Calculated properties

According to r²SCAN+rVV10, 1L-WS₂ contacted by NiTe₂ has an unrelaxed work of adhesion of 0.299 J/m^2, an interlayer distance of 3.49 Å, a contact work function of 4.66 eV and a change in vacuum level upon adsorption of the 2D material of 0.0114 eV.

At the DFT (r2SCAN) level, NaC₉H₇O₇ [#2] (-1.5% [001] uniaxial strain) shows a total (electronic + ionic) dielectric constant of 4.3.

At the DFT (r2SCAN) level, MoN₂OSr [#26] shows a conduction-band effective mass of 0.80 m_e.

According to DFT (r2SCAN), Ca₃Pt₂Ga₄ intermetallic [#12] has an interband part of Im ε(ω) at a photon energy of 0.5 eV of 51, an interband part of Im ε(ω) at a photon energy of 0.75 eV of 33, an interband part of Im ε(ω) at a photon energy of 1 eV of 26, an interband part of Im ε(ω) at a photon energy of 1.25 eV of 25, an interband part of Im ε(ω) at a photon energy of 1.5 eV of 21 and an interband part of Im ε(ω) at a photon energy of 2 eV of 14.